P63/mmc Mg(0001) on F-43m InP(111)A, fit 2 was studied in r2SCAN+rVV10, where its shortest interatomic distance across the interface equals 2.46 Å and its dipole potential step across the interface equals -0.795 eV.

Ho on Zn's site in Zn2Si2AsP3 (C2) (in the growth that favours it most) was studied in r2SCAN with HSE06 band edges, where its formation energy at the VBM for charge state +1 equals 1.52 eV, its formation energy at the VBM for charge state 0 equals 3.27 eV, its formation energy at the VBM for charge state -1 equals 5.25 eV and its formation energy at the VBM for charge state -2 equals 7.82 eV.

Within r2SCAN meta-GGA, Cu3TaTe4 (P-43m) is found to have a shear modulus of 23 GPa and a Young's modulus of 56 GPa.

Within r2SCAN meta-GGA, Mg2Ga5 (C2/m) is found to have an absorption cross section per unit volume of a small sphere in water from 400 to 700 nm of 3.7 μm²/μm³ and an absorption cross section per unit volume of a small sphere in water from 700 to 1350 nm of 1.2 μm²/μm³.